crystal	symmetry	system	method	remark	result
C30H24CoN4O8	P-1	-	r²SCAN+rVV10	-	me* at 5° from [011] 3.6 m_0; me* at 6° from [01−1] 38 m_0; effective mass of conduction electrons along a direction inclined 5° to the reciprocal lattice vector a* 50 m_0
Sc4Pt2In5	P2/m	-	DFT (r2SCAN)	-	density 8.05 g/cm³; E_hull (compound itself excluded from the hull) 23 meV atom⁻¹; atomization energy per atom 4.39 eV atom⁻¹; density of states at the Fermi energy 0.52 per eV per atom
Nb2Se3 (10-1) (P21/m)/Ta (100) (Im-3m) junction	-	-	r²SCAN+rVV10	-	ideal work of separation 2.28 J/m^2; minimum interfacial distance 2.55 Å; contact potential across the interface 0.852 eV
V4CrFe3O16	C2	-	r²SCAN+U shifted to the HSE06 gap	-	photon energy at which the direct absorption coefficient reaches 1 μm⁻¹ 3.26 eV; calculated absorption onset relative to the band gap 0.03 eV; photon energy at which the direct absorption coefficient reaches 10 μm⁻¹ 3.86 eV; coefficient of direct absorption for 589 nm light 0.00 per μm; ideal solar cell efficiency η (thickness L = 0.5 μm, direct absorption) 2.5 %
Ga7S10	R32	-	DFT (r2SCAN)	-	% change in a per 1% change in cell volume 0.39; percent c-axis strain at 1% volumetric strain 0.22
RbLiFe2I8	P-3	-	r²SCAN+U+rVV10	-	shortest Fe–I distance 2.55 Å; shortest Li–I distance 2.96 Å; shortest Rb–I distance 4.10 Å
La8Ga6AlTl	Fmm2	-	DFT (r2SCAN)	-	calculated energy gap 0.0 eV
Sr2Mg2HfScPt4	C222	-	PET-OMat-S (machine-learned potential)	-	min. optical phonon freq. at Γ (imag. as negative) 62.57 cm⁻¹
D022 Ga3Nb	-	n-type conduction	HSE06 + spin-orbit coupling	-	peak τ-scaled power factor σS²/τ at room temperature 0.45 ×10¹⁰ W/(m K² s); peak τ-scaled power factor σS²/τ at 600 K 0.18 ×10¹⁰ W/(m K² s); peak τ-scaled power factor σS²/τ at 900 K 0.96 ×10¹⁰ W/(m K² s)
Hf6Cd4Tl2N3	P-3m1	-	DFT (r2SCAN)	-	density 11.94 g/cm³; E_hull (compound itself excluded from the hull) 21 meV atom⁻¹; atomization energy per atom 4.88 eV atom⁻¹; density of states at the Fermi energy 0.33 per eV per atom
Ba2Te3	P-1	-	r²SCAN + spin-orbit coupling	The undoped crystal's own electrons and holes change the coefficient by 10 μV/K or more up to 10¹⁸ per cm³ at 900 K, and the second set's often at heavier doping and lower temperature too. Those values hang on the gap, and on giving electrons and holes the same relaxation time. r2SCAN usually makes a gap too narrow. HSE06 gives these bands a gap of 1.41 eV	intrinsic Seebeck coefficient at 600 K -551 μV/K; intrinsic Seebeck coefficient at 900 K -413 μV/K
La2HfO5	Pnma	-	DFT (r2SCAN)	-	K/μ 2.25; speed of longitudinal sound waves 5.37 km/s; shear sound velocity 2.84 km/s; Debye-averaged speed of sound 3.17 km/s; Debye temperature 372 K; minimum phonon thermal conductivity 0.95 W/(m K)